First-principles data

In$_{5}$Lu$_{3}$ in Cmmm by PBEsol → bulk modulus 66 GPa
Ag$_{3}$BaLa$_{2}$ in P4/mmm by HSE06 → bulk modulus 38 GPa
CGa$_{2}$V$_{3}$ in P4$_{1}$32 by r2SCAN → bulk modulus 206 GPa
CaLaPtSi3 in Fmmm by r2SCAN → bulk modulus 94 GPa
Al$_{3}$Ba$_{2}$O$_{6}$ in I$\bar{4}$3m by r2SCAN → bulk modulus 55 GPa
C$_{4}$NbTi$_{2}$W in Cmmm by r2SCAN → bulk modulus 312 GPa
Ga$_{3}$PtRu$_{2}$Sc$_{3}$ in P$\bar{6}$2m by r2SCAN → bulk modulus 136 GPa
Rh4In3Sn in I4/mmm by r2SCAN → bulk modulus 170 GPa
MgBeZnSe3 in P3m1 by PBEsol → bulk modulus 61 GPa
NbO$_{6}$TaV$_{2}$ in R3 by r2SCAN+U → bulk modulus 180 GPa
matsubaraite (O$_{22}$Si$_{4}$Sr$_{4}$Ti$_{5}$) in C2/m by r2SCAN → bulk modulus 141 GPa
Be$_{3}$O$_{4}$Sr in P$\bar{6}$2c by r2SCAN+rVV10 → bulk modulus 150 GPa